Computed values

r2SCAN+rVV10 gives SnHgCl2 [R-3m] a Hg 5d PDOS per atom integrated over occupied states of 10, a Hg 5d-band center vs. VBM (occupied states) of -4.28 eV, a Sn 5s PDOS per atom integrated over occupied states of 2.0, a Sn 5s-band center vs. VBM (occupied states) of -5.33 eV, a Sn 5p PDOS per atom integrated over occupied states of 1.3 and a Cl 3p PDOS per atom integrated over occupied states of 5.4.
r²SCAN predicts that a neutral Zn monovacancy (VZn) in Zn3SeS2 [Cc] has a M_tot(with vacancy) − M_tot(pristine) of 0.00 μ_B.